Calculated properties

C6H8Cl2N4S2 (space group P21/c) by r²SCAN+rVV10 => stiffness matrix element C46 -0.6 GPa